Calculated properties

Calculations on monoclinic Ca₂VN₃ in C2/c, No. 15 with DFT (r2SCAN) yield a Debye-averaged speed of sound of 4.43 km/s, a fastest elastic wave speed in any crystal direction of 7.90 km/s, a minimum sound velocity over all directions of 3.10 km/s, a longitudinal acoustic impedance of the polycrystalline aggregate of 24.6 MRayl and a Cahill–Watson–Pohl κL,min at room temperature of 1.19 W m-1 K-1.